DFT results

[our DFT code (r2SCAN)] zinc-doped GaAs with a dopant concentration of 10^20.55 cm⁻³, grown at 800 °C and anion share 0.7 (remark: in holes, at the solubility limit): doping limit in cm⁻³ (log10) = 20.67
[our DFT code (r2SCAN, Freysoldt)] silicon-doped AlGaN alloy (33% Al, doping level 10^19.3 cm^-3, growth conditions T = 1200 °C and Δμ(N) = −1 eV) (remark: the most electrons that any dose of the donor gives): doping limit in cm⁻³ (log10) = 20.01
[VASP (PBEsol with hybrid band edges)] zinc-doped GaP with a dopant concentration of 10^19.3 cm⁻³, grown at 1000 °C and anion share 0.48 (remark: in holes, at the solubility limit): doping limit in cm⁻³ (log10) = 19.44
[VASP (PBEsol with hybrid band edges)] sodium-doped SnS with a dopant concentration of 10^19.5 cm⁻³, grown at 700 °C and anion share 0.85 (remark: in holes, at the solubility limit): doping limit in cm⁻³ (log10) = 20.52
[our DFT code (r2SCAN)] WSe2, doped with 10^19.85 cm⁻³ Ta, grown at 600 °C with anion share 0.15 (remark: in holes, at the solubility limit): doping limit in cm⁻³ (log10) = 20.58
[our DFT code (r2SCAN)] nitrogen-doped Cu₂O with a dopant concentration of 10^18 cm⁻³, grown at 700 °C and anion share 1 (remark: in holes, at the solubility limit): doping limit in cm⁻³ (log10) = 19.39
[our DFT code (r2SCAN)] Ge with 50% Si, doped with 10^19.4 cm⁻³ Ga, grown at 750 °C (remark: in holes, at the solubility limit): doping limit in cm⁻³ (log10) = 20.54
[VASP (PBEsol)] silver-doped ZnTe with a dopant concentration of 10^16.9 cm⁻³, grown at 620 °C and anion share 1 (remark: in holes, at the solubility limit): doping limit in cm⁻³ (log10) = 20.09